{"compound": "Eu3Ir4Ge4", "space_group": "I-43m", "method": "r2SCAN", "magnetic moment [Bohr magnetons per atom]": 0.0}
{"compound": "AcNbO4", "space_group": "I41/a", "method": "HSE06", "magnetic moment [Bohr magnetons per atom]": 0.0}